{"formula": "Cd2Mg2SeTe3", "sg": "R3m", "xc": "GGA-PBEsol", "minimum optical phonon frequency ω_min at the Γ point (imaginary modes negative) [cm-1]": 24.72}
{"formula": "HfV₂N", "sg": "P4/nmm", "case": "on the lattice of HfTa2N", "xc": "r²SCAN", "remark": "doubtful", "minimum optical phonon frequency ω_min at the Γ point (imaginary modes negative) [cm-1]": 88.16}
{"formula": "Au₂Ag₃", "sg": "R3̄m", "xc": "r²SCAN", "minimum optical phonon frequency ω_min at the Γ point (imaginary modes negative) [cm-1]": 30.73}
{"formula": "ScZrBi", "sg": "P4/nmm", "xc": "MACE-MPA-0 (machine-learned potential)", "minimum optical phonon frequency ω_min at the Γ point (imaginary modes negative) [cm-1]": 57.71}
{"formula": "ordered PtAl₀.₂₅Ga₀.₇₅Ge", "sg": "P4̄3m", "case": "-1% uniaxial strain along [001]", "xc": "CHGNet 0.3.0 (machine-learned potential)", "minimum optical phonon frequency ω_min at the Γ point (imaginary modes negative) [cm-1]": -44.90}
{"formula": "NiAs-type IrSn", "sg": "P6₃/mmc", "case": "at 6 GPa", "xc": "optB86b-vdW", "minimum optical phonon frequency ω_min at the Γ point (imaginary modes negative) [cm-1]": 110.7}
{"formula": "Ca₂PdSn", "sg": "P4/mmm", "xc": "GGA-PBEsol", "minimum optical phonon frequency ω_min at the Γ point (imaginary modes negative) [cm-1]": 74.68}
{"formula": "CaZnOS", "sg": "P6₃mc", "case": "-0.75% uniaxial strain along [11-20]", "xc": "r²SCAN", "minimum optical phonon frequency ω_min at the Γ point (imaginary modes negative) [cm-1]": 70.14, "average ε∞": 4.437, "long-wavelength refractive index n∞ averaged over polarisation directions": 2.107}
{"formula": "PdAl₂", "sg": "Fm3̄m", "xc": "LDA", "minimum optical phonon frequency ω_min at the Γ point (imaginary modes negative) [cm-1]": 247.1}
{"formula": "RbLiHgF₆", "sg": "P312", "case": "on the lattice of KLiHgF6", "xc": "PET-MAD-S 1.6 (machine-learned potential)", "minimum optical phonon frequency ω_min at the Γ point (imaginary modes negative) [cm-1]": 66.81}
{"formula": "ZrMo₂SiC₄", "sg": "P3m1", "case": "-1% biaxial strain in the (10-10) plane", "xc": "PET-OMat-S (machine-learned potential)", "minimum optical phonon frequency ω_min at the Γ point (imaginary modes negative) [cm-1]": 89.55}
{"formula": "ordered Ga₀.₅In₀.₅As₀.₅Sb₀.₅", "sg": "P3m1", "case": "+0.75% biaxial strain in the (11-20) plane", "xc": "GGA-PBEsol", "minimum optical phonon frequency ω_min at the Γ point (imaginary modes negative) [cm-1]": 25.93}
{"formula": "CsLiZnTe2", "sg": "I-4m2", "xc": "r²SCAN", "minimum optical phonon frequency ω_min at the Γ point (imaginary modes negative) [cm-1]": 52.76, "average ε∞": 5.421, "long-wavelength refractive index n∞ averaged over polarisation directions": 2.328, "linear birefringence (e-ray index minus o-ray index)": -0.200}
{"formula": "CsClF₆", "sg": "R3̄m", "case": "+2% uniaxial strain along [11-20]", "xc": "r²SCAN", "minimum optical phonon frequency ω_min at the Γ point (imaginary modes negative) [cm-1]": 40.04, "average ε∞": 2.310, "long-wavelength refractive index n∞ averaged over polarisation directions": 1.520}
{"formula": "Cd2MnS3", "sg": "P63mc", "case": "+2% biaxial strain in the (11-20) plane", "xc": "GGA-PBEsol", "remark": "not the ground state", "minimum optical phonon frequency ω_min at the Γ point (imaginary modes negative) [cm-1]": 25.58}
{"formula": "VCr3B2", "sg": "Fmm2", "case": "+1.6% uniaxial strain along [001]", "xc": "GGA-PBEsol", "minimum optical phonon frequency ω_min at the Γ point (imaginary modes negative) [cm-1]": -114.5}
{"formula": "Li₂GeSeTe", "sg": "P2₁/m", "xc": "GGA-PBEsol", "minimum optical phonon frequency ω_min at the Γ point (imaginary modes negative) [cm-1]": 38.69}
{"formula": "Sc2SnSe", "sg": "R-3m", "xc": "r²SCAN", "remark": "doubtful: it relaxed to a cell whose proportions differ from the given one's by over 8%", "minimum optical phonon frequency ω_min at the Γ point (imaginary modes negative) [cm-1]": 130.3}
{"formula": "HgF", "sg": "I4/mmm", "xc": "rev-vdW-DF2", "minimum optical phonon frequency ω_min at the Γ point (imaginary modes negative) [cm-1]": 42.98}
{"formula": "K₂CdSi", "sg": "Cmcm", "xc": "SevenNet-0 (machine-learned potential)", "minimum optical phonon frequency ω_min at the Γ point (imaginary modes negative) [cm-1]": 51.61}
{"formula": "Ga2AlIn2Sb5", "sg": "R3m", "xc": "GGA-PBEsol", "minimum optical phonon frequency ω_min at the Γ point (imaginary modes negative) [cm-1]": 27.48}
{"formula": "Co3NiGeSi3", "sg": "R3", "xc": "PET-OMat-S (machine-learned potential)", "minimum optical phonon frequency ω_min at the Γ point (imaginary modes negative) [cm-1]": 156.5}
{"formula": "Ba2SrS3", "sg": "Immm", "xc": "r²SCAN", "minimum optical phonon frequency ω_min at the Γ point (imaginary modes negative) [cm-1]": 77.85}
{"formula": "CoGe₂", "sg": "Cmce", "case": "+1.5% biaxial strain in the (001) plane", "xc": "PET-OMat-S (machine-learned potential)", "minimum optical phonon frequency ω_min at the Γ point (imaginary modes negative) [cm-1]": 101.2}
{"formula": "Au₄Cu₄Ge", "sg": "I4/mmm", "xc": "GGA-PBEsol", "minimum optical phonon frequency ω_min at the Γ point (imaginary modes negative) [cm-1]": 10.14}
{"formula": "ScCuTe₂", "sg": "R3m", "xc": "MACE-MPA-0 (machine-learned potential)", "minimum optical phonon frequency ω_min at the Γ point (imaginary modes negative) [cm-1]": 66.49}
{"formula": "Sr₂Y₂AgAuSe₂Te₄", "sg": "Amm2", "xc": "GGA-PBEsol", "minimum optical phonon frequency ω_min at the Γ point (imaginary modes negative) [cm-1]": 22.24}
{"formula": "LiCaZnF₆", "sg": "P312", "xc": "HSE06", "remark": "doubtful: the run may have ended in a false, metastable or unconverged electronic or spin state", "minimum optical phonon frequency ω_min at the Γ point (imaginary modes negative) [cm-1]": -382.5}
{"formula": "YNiSi", "sg": "P63/mmc", "xc": "r²SCAN", "minimum optical phonon frequency ω_min at the Γ point (imaginary modes negative) [cm-1]": 94.93}
{"formula": "Ta4Au", "sg": "I4/m", "case": "+2% biaxial strain in the (110) plane, other dimensions held", "xc": "PET-OMAD-S (machine-learned potential)", "minimum optical phonon frequency ω_min at the Γ point (imaginary modes negative) [cm-1]": 86.90}
{"formula": "Zn₂C₃", "sg": "C2/m", "xc": "HSE06", "minimum optical phonon frequency ω_min at the Γ point (imaginary modes negative) [cm-1]": 96.28}
{"formula": "ordered Sn₀.₁₂₅Ge₀.₂₅Si₀.₆₂₅", "sg": "I4̄2m", "xc": "PET-OMAD-S (machine-learned potential)", "minimum optical phonon frequency ω_min at the Γ point (imaginary modes negative) [cm-1]": 86.31}